Computed values

* ZrAu3 (Pmmn), +3% biaxial strain in the (010) plane: MACE-MPA-0 (machine-learned potential) strain energy per atom 17.96 meV/atom, average of the two in-plane principal stresses (tension taken as positive) 5.205 GPa
* Ag6CrSiO8 (I41/amd, #141): HSE06 + SOC Seebeck coefficient α at 600 K without doping -286 uV/K, Seebeck coefficient α at 900 K without doping -239 uV/K
* ordered ZnSiP1.5Sb0.5 (C2, #5): DFT-HSE06 volume per atom 21.0 Å3/atom
* TiRhPt6 (P4/mmm, #123): DFT-r2SCAN plasma frequency ω_p 3.29 eV, Fermi-surface rms average of v_F 2.42 ×10⁵ m/s, ρ_0 × λ 12.4 ×10⁻¹⁶ Ω m², minimum plasma frequency 3.11 eV, ω_p,max 3.60 eV, ρλ product along the best axis 10.3 ×10⁻¹⁶ Ω m²
* Cs2AcPuO6 (Fm-3m): DFT-HSE06 calculated smallest direct band-gap energy E_g,dir 3.05 eV
* α-Al2O3 (R-3c), Mg on Al's site next to N on O's site: DFT-HSE06 (remark: Mg_Al–N_O(-2) is lower with its parts further apart) total magnetisation (charge state -2) 0 μ_B
* Zn2InF8 (P-1): r2SCAN+rVV10 effective mass of holes at an angle of 20° to [1−10] 3.5 m_e, effective mass of holes at an angle of 5° to [111] 4.5 m_e, effective mass of holes at an angle of 22° to [110] 21 m_e
* Cr2Al (I4/mmm, #139): DFT-r2SCAN ⟨ω_ph⟩ 258 cm^-1, Debye temperature θ_D from the average phonon frequency 495 K, largest phonon band gap 13 cm^-1, zero-point vibrational energy 48.0 meV/atom, specific isochoric heat capacity c_v at T = 298 K 0.500 J g⁻¹ K⁻¹
* Sb5O6(PO4) (P212121, #19): DFT-r2SCAN electronic contribution to the dielectric constant 4.43, ionic contribution to the dielectric constant 16.5, refractive index 2.10, birefringence 0.110, reflectance in the transparent region below the gap 0.127, electronic polarizability 31.3 Å³ per formula unit
* Y2CuAgSe4 (Pm, #6), ε_biax = -2.4% in the (001) plane: DFT-PBEsol hole effective mass (harmonic mean over directions) 0.306 m_e, strain energy per atom 9.750 meV/atom, average of the two in-plane principal stresses (tension taken as positive) -2.729 GPa
* pyrite-type PbO2 (Pa-3, #205), silver-for-lead substitution (AgPb), 1 of 8 replaced: DFT-r2SCAN total spin magnetic moment of the cell 0.969 μ_B, highest spin moment of any atom 0.324 μ_B
* MgAl10O16 (R3m, #160), hydrogen-for-oxygen substitution (HO) (site 1 of 8), 1 of 16 replaced: DFT-r2SCAN lattice parameter a 5.694 angstrom, c 27.13 angstrom, mean dopant-site bond length (CN = 4) 1.980 angstrom, change in cell volume per atom 1.834 %
* Tl4CrI6 (P4/mnc, #128): r2SCAN+U+rVV10 magnetic moment 0.36 μB per atom
* Ca4Ga2Sn5 (P2/m): DFT-r2SCAN interband contribution to ε_2 at 3 eV 12, interband contribution to ε_2 at 5 eV 6.1
* Zn2Al2O5 (C2/m, #12): DFT-r2SCAN heat of formation -2.57 eV atom⁻¹
* Mg2VRh5B2 (P4/mbm, #127): DFT-r2SCAN magnesium electric field gradient (V_zz) -0.30 ×10²¹ V/m², Mg-site field-gradient asymmetry parameter 0.28, absolute value of eQV_zz/h at the magnesium nucleus 1.46 MHz, Mg NQR frequency ν_NQR (highest line) 0.430 MHz, vanadium electric field gradient (V_zz) -3.50 ×10²¹ V/m², V-site field-gradient asymmetry parameter 0.01
* Sr2GeAsN (P21/m, #11): DFT-HSE06 calculated smallest direct band-gap energy E_g,dir 1.15 eV, bandgap calculated with spin–orbit coupling (SOC) 0.58 eV
* CuNi3Sn2S8 (Imm2): DFT-r2SCAN magnitude of the Ni spin magnetic moment with spin-orbit coupling 1.13 μ_B, total spin magnetic moment with spin-orbit coupling 1.00 μB per formula unit
* Ba2Ag2TeSF2 (P4mm, #99), holes: r2SCAN + SOC highest power factor normalised by the relaxation time at room temperature 5.4 ×10¹⁰ W/(m K² s), highest power factor normalised by the relaxation time at 600 K 16 ×10¹⁰ W/(m K² s), highest power factor normalised by the relaxation time at 900 K 30 ×10¹⁰ W/(m K² s)
* Mo2MnB2 (P4/mbm, #127): DFT-r2SCAN density of states at the Fermi level 0.33 per eV per atom
* CaNi2Al5 (Immm, #71): DFT-r2SCAN average interband ε₂ between 800 and 2500 nm 35
* MgH4S2I2 (Cmm2): DFT-HSE06 calculated smallest direct band-gap energy E_g,dir 4.76 eV, bandgap calculated with spin–orbit coupling (SOC) 4.55 eV, calculated E_g^dir (with SOC) 4.57 eV
* YPt7Ge2 (I4/mmm, #139): DFT-r2SCAN density of states at the Fermi level 0.28 per eV per atom
* CH6Br3HgP (P1): r2SCAN+rVV10 mean Bader charge on mercury atoms 0.69 e, mean Bader charge on carbon atoms -0.79 e, mean Bader charge on phosphorus atoms 2.70 e, mean Bader charge on hydrogen atoms -0.19 e, mean Bader charge on bromine atoms -0.49 e
* BaSi4O9 (P321), electrons: HSE06 + SOC highest power factor normalised by the relaxation time at room temperature 3.5 ×10¹⁰ W/(m K² s), highest power factor normalised by the relaxation time at 600 K 12 ×10¹⁰ W/(m K² s), highest power factor normalised by the relaxation time at 900 K 23 ×10¹⁰ W/(m K² s)
* ZnNiTiO4 (Imma): r2SCAN+U and HSE06 electronic contribution to the dielectric constant 4.58, ionic contribution to the dielectric constant 34.5, refractive index 2.14, birefringence 0.152, reflectance in the transparent region below the gap 0.132, electronic polarizability 9.64 Å³ per formula unit
* Sr9As4S15 (R3m, #160): r2SCAN+rVV10 and r2SCAN electron Fröhlich coupling constant 1.88, electron polaron stabilization energy 59 meV, electron polaron mass 1.1 m_e, hole Fröhlich coupling constant 3.51, binding energy of the hole polaron 114 meV, effective mass of the hole polaron 6.7 m_e
* K5CuSb2 (R-3m): BLYP calculated smallest direct gap 1.071 eV
* BaMgPd2 (R-3m, #166): DFT-r2SCAN density of states at the Fermi level 0.38 per eV per atom
* LaPtSb (F-43m, #216), temperature: 300: DFT-HSE06 κ_L along the highest-κ_L direction (BTE, HSE06, 300 K) 1.23 W m-1 K-1, isotopically pure mean κ_L at room temperature (HSE06, BTE) 1.23 W m-1 K-1, relative weight of four-phonon processes in the scattering of heat-conducting phonons at room temperature with the HSE06 hybrid functional 19 %, cutoff MFP giving half of the total lattice thermal conductivity at room temperature by the BTE with the HSE06 hybrid functional 13.6 nm, lattice thermal conductivity κ_a at room temperature (Boltzmann transport, HSE06 hybrid functional) 1.23 W m-1 K-1, b-axis lattice thermal conductivity at room temperature (HSE06, phonon BTE) 1.23 W m-1 K-1
* GaB4AsP3Sb (P1): PET-OMAD-S (machine-learned potential) VRH shear modulus G 91.25 GPa, modulus of elasticity (Hill average) 220.7 GPa, highest phonon frequency at q = 0 for the cell used in the calculation 734.3 cm^-1, mixing enthalpy with respect to I-4 GaB4P4Sb and I-4 GaB4As4Sb 1.028 meV/atom, polycrystalline Poisson's ratio ν (Hill average) 0.209, empirically estimated Vickers hardness 13.78 GPa
* Cu as an interstitial at the interface of Si0.5Ge0.5 on Si(111), 1.95×10¹⁴ per cm²: DFT-HSE06 (remark: another sort of site lies lower; the alloy is an ordered stand-in) E(impurity at interface) − E(impurity in bulk Si) 0.00 eV, energy of segregation to the interface from within Si0.5Ge0.5 -0.20 eV, relative solute energy in bulk Si0.5Ge0.5 (solute in bulk Si taken as zero) 0.20 eV